Computed values

TiNiAl2 in I4/mmm by PBE -> magnetic moment 0.26 μB per atom
Rb2NaLuCl6 in Fm-3m by PBE -> magnetic moment 0.00 μB per atom
ScThN3 in P4/mbm by r2SCAN -> magnetic moment 0.00 μB per atom
FeCo5Pt2 in P4/mmm by r2SCAN -> magnetic moment 1.69 μB per atom
Mn(NH3)Te in P21/m by r2SCAN+rVV10 -> magnetic moment 0.00 μB per atom
Cu2HgZrSe4 in I-42m by r2SCAN -> magnetic moment 0.00 μB per atom
RbMgI3 (rubidium magnesium triiodide) in Pm-3m by r2SCAN -> magnetic moment 0.00 μB per atom
Ca3La3Au8 in R3 by r2SCAN -> magnetic moment 0.00 μB per atom
NaTl2GaF6 in R-3m by r2SCAN -> magnetic moment 0.00 μB per atom
TlPb2Ta3O10 in P4/mmm by HSE06 -> magnetic moment 0.00 μB per atom
1T'-TaTe2 in C2/m by PBE -> magnetic moment 0.00 μB per atom
Lu2FeO5 in C2/c by r2SCAN+U -> magnetic moment 0.00 μB per atom
NaSb in P4/mmm by r2SCAN+rVV10 -> magnetic moment 0.00 μB per atom
Li2Ni2F9 in P1 by r2SCAN+U -> magnetic moment 0.23 μB per atom
CuHgMn2O6 in C2/m by r2SCAN -> magnetic moment 0.50 μB per atom
NaGeSbTe3 in P3m1 by r2SCAN+rVV10 -> magnetic moment 0.00 μB per atom
MoFe2B4 in Immm by r2SCAN -> magnetic moment 0.00 μB per atom
Mg2MoO5 in C2/c by PBE -> magnetic moment 0.00 μB per atom
Sr2Ge2Bi in Cmmm by r2SCAN+rVV10 -> magnetic moment 0.00 μB per atom
ordered Ga0.5Al0.5ICl in Fmm2 by r2SCAN -> magnetic moment 0.00 μB per atom
CaFeVO4 in Pnma by r2SCAN+U -> magnetic moment 0.43 μB per atom
Cs2HfI6 in Fm-3m by r2SCAN+rVV10 -> magnetic moment 0.00 μB per atom
Y2HfO5 in Cmcm by HSE06 -> magnetic moment 0.00 μB per atom
ZnCo4O5 in P-4m2 by r2SCAN+U -> magnetic moment 0.00 μB per atom